First-principles data

Pt₂Al₃ with palladium occupying 1 out of 8 platinum sites by r²SCAN => volume change on formation from the elements 1.84 %, heat of formation (ΔH_form) -1.05 eV/atom, energy relative to competing phases 0.00101 eV/atom
Ag₃Sn with aluminum occupying 1 out of 6 tin sites by r²SCAN => volume change on formation from the elements -4.66 %, heat of formation (ΔH_form) -0.0120 eV/atom, energy relative to competing phases 0.0010 eV/atom
Cu6Sn5 with Au on 3 of 12 Cu sites by r²SCAN => volume change on formation from the elements -4.08 %, heat of formation (ΔH_form) -0.0730 eV/atom, energy relative to competing phases 0.016 eV/atom
Ni₁₃In₉ with zinc occupying 5 out of 13 nickel sites and aluminum occupying 4 out of 9 indium sites by r²SCAN (remark: it fails the test of stability) => volume change on formation from the elements -9.91 %, heat of formation (ΔH_form) -0.251 eV/atom, energy relative to competing phases 0.12 eV/atom
Cu₂Al₃ crystal by r²SCAN => volume change on formation from the elements 2.93 %, heat of formation (ΔH_form) -93.0 kJ/mol, energy relative to competing phases -0.90 kJ/mol, Young's modulus 168 GPa, bulk modulus B 118 GPa, shear modulus of elasticity 67 GPa
AuSn with iron occupying 1 out of 10 gold sites by r²SCAN => volume change on formation from the elements 1.35 %, heat of formation (ΔH_form) -0.154 eV/atom, energy relative to competing phases 0.026 eV/atom
AuAl₂ with platinum occupying 1 out of 7 gold sites and zinc occupying 4 out of 14 aluminum sites by r²SCAN => volume change on formation from the elements 12.0 %, heat of formation (ΔH_form) -0.458 eV/atom, energy relative to competing phases 0.016 eV/atom
PtGa with copper occupying 1 out of 12 platinum sites and aluminum occupying 4 out of 12 gallium sites by r²SCAN => volume change on formation from the elements -11.2 %, heat of formation (ΔH_form) -0.786 eV/atom, energy relative to competing phases 0.0015 eV/atom
CuAl with Pt on 2 of 10 Cu sites and Bi on 1 of 10 Al sites by r²SCAN (remark: it fails the test of stability) => volume change on formation from the elements -1.96 %, heat of formation (ΔH_form) -0.330 eV/atom, energy relative to competing phases 0.11 eV/atom
AuIn₂ with tin occupying 1 out of 14 indium sites by r²SCAN => volume change on formation from the elements 1.59 %, heat of formation (ΔH_form) -0.301 eV/atom, energy relative to competing phases 0.00101 eV/atom
NiAl3 with Bi on 7 of 24 Al sites by r²SCAN (remark: it fails the test of stability) => volume change on formation from the elements -4.30 %, heat of formation (ΔH_form) -0.1448 eV/atom, energy relative to competing phases 0.2612 eV/atom
CoAl with Fe on 3 of 10 Co sites by r²SCAN => volume change on formation from the elements -15.9 %, heat of formation (ΔH_form) -0.435 eV/atom, energy relative to competing phases -0.0030 eV/atom
Cu₁₀Sb₃ with indium occupying 2 out of 6 antimony sites by r²SCAN => volume change on formation from the elements -10.6 %, heat of formation (ΔH_form) 0.0519 eV/atom, energy relative to competing phases 0.090 eV/atom
PtBi₂ crystal by r²SCAN => volume change on formation from the elements -11.41 %, heat of formation (ΔH_form) -79.95 kJ/mol, energy relative to competing phases -26.34 kJ/mol, Young's modulus 96.900 GPa, bulk modulus B 90.3 GPa, shear modulus of elasticity 36.7 GPa
CuGa₂ with silver occupying 1 out of 7 copper sites by r²SCAN => volume change on formation from the elements -7.62 %, heat of formation (ΔH_form) -0.0518 eV/atom, energy relative to competing phases 0.0161 eV/atom
FeSb2 by r²SCAN => volume change on formation from the elements -16.2 %, heat of formation (ΔH_form) 23.13 kJ/mol, energy relative to competing phases 23.1 kJ/mol, Young's modulus 145 GPa, bulk modulus B 78 GPa, shear modulus of elasticity 61 GPa